{"compound": "lutetium ruthenium oxide (Lu2RuO5)", "space_group": "P63/mmc, hexagonal", "method": "r²SCAN", "magnetic moment per formula unit [μB]": 0.00}
{"compound": "EuMnBi2", "space_group": "I4/mmm", "method": "r2SCAN+rVV10", "net magnetic moment [μB/formula unit]": 0.00}
{"compound": "nickel silicide (Ni3Si8)", "space_group": "P-3m1, trigonal", "method": "r²SCAN", "magnetic moment [μB per formula unit]": 0.00}
{"compound": "manganese ruthenium silicide (MnRu3Si4)", "space_group": "P21, monoclinic", "method": "r²SCAN", "remark": "the magnetic order is undecided", "total magnetic moment [μB per formula unit]": 2.97}